r²SCAN predicts that Ta2CAs2 [P-3m1, no. 164] has a total magnetic moment of 0.00 μB per formula unit. HSE gives Ag2S3 [Fdd2, no. 43] a net magnetic moment of 0.00 μB per formula unit. GGA-PBE gives Co5Cu [P-6m2] (remark: another spin order may be lower) a total magnetic moment per formula unit of 7.95 μB. r²SCAN predicts that Ga2PtCaO5 [P2_1/m, no. 11] has a magnetic moment of 0.00 μB/formula unit. GGA-PBEsol predicts that InPt3Ca2 [R-3m, no. 166] has a magnetic moment per formula unit of 0.00 μB. r²SCAN+U predicts that MgTi11O20 [Pm] has a magnetic moment of 1.00 μB/formula unit. r²SCAN predicts that ZnLa2Ge6 [Amm2, no. 38] has a total magnetic moment of 0.00 μB per formula unit. r²SCAN predicts that Mo3ScB8 [P6/mmm, no. 191] has a net moment per formula unit of 0.00 μB. r²SCAN gives Cu6TlO8Cl [Fm-3m, no. 225] a total magnetic moment per formula unit of 1.99 Bohr magnetons. r²SCAN+rVV10 predicts that NaBaHgBi [F-43m] has a magnetic moment of 0.00 μB/formula unit. GGA-PBEsol predicts that IrMn2Si [F-43m, no. 216] (remark: other calculations of this phase find no net moment) has a net moment of 3.00 μB/formula unit. r²SCAN gives Ga2CrTe4 [P-3m1, no. 164] a net moment per formula unit of 3.79 μB. r²SCAN gives CuY4S3 [R-3m, no. 166] a magnetic moment per formula unit of 0.00 μB. r²SCAN predicts that NbAl2O5 [Pnnm, no. 58] has a magnetic moment of 0.00 μB per formula unit. GGA-PBE predicts that Cs2O [I422] has a magnetic moment per formula unit of 0.00 μB. r²SCAN gives Sn3Cd3Cu2Rb10Sb2 [Cmcm, no. 63] a total spin moment of 0.00 μB/formula unit. r²SCAN gives CaCu3Sn4O12 [Im-3] a net magnetic moment of 3.0 μB per formula unit. r²SCAN predicts that Ti3HfC4 [Cmmm, no. 65] has a net moment per formula unit of 0.00 μB. r²SCAN+rVV10 gives indium(I) iodide [Pm-3m, no. 221] a net magnetic moment of 0.00 μB per formula unit. RPBE predicts that Ni4FeLa [P-6m2, no. 187] has a total spin moment of 3.79 μB/formula unit. LDA predicts that NiIrNa2 [R3m, no. 160] (remark: another spin order may be lower) has a net magnetic moment of 0.99 μB/formula unit. r²SCAN gives Ni4O5 [I4/m, no. 87] a total spin moment of 0.00 μB per formula unit. r²SCAN gives CoUGe3 [I4mm, no. 107] a total spin moment of 0.00 μB/formula unit. r²SCAN+rVV10 gives η-Zn2Hf4N a net moment per formula unit of 0.00 μB. r²SCAN+rVV10 gives Cu2BiNaCl6 [R-3, no. 148] a total magnetic moment per formula unit of 0.00 Bohr magnetons. r²SCAN predicts that Pt6Rh5Co [Immm, no. 71] has a net magnetic moment of 7.28 μB/formula unit. r²SCAN predicts that Zn2Ca3Ba [C2/m, no. 12] has a magnetic moment of 0.2 μB per formula unit. r²SCAN gives Pt5Co4 [I4/mmm, no. 139] a total spin moment of 10.04 μB per formula unit. r²SCAN+rVV10 predicts that Cd2BF4As [I-42d, no. 122] has a net moment of 0.00 μB/formula unit. r²SCAN gives BaMn2(PO4)2 [P1] a net magnetic moment of 0.00 μB per formula unit. r²SCAN+rVV10 predicts that RbAgScF6 [I-4m2] (remark: the magnetic order is undecided) has a total magnetic moment of 1.00 μB/formula unit. rVV10+SOC predicts that Pt3Fe2Mn [P2/m, no. 10] (remark: not the ground state) has a magnetic moment of 9.95 μB/formula unit.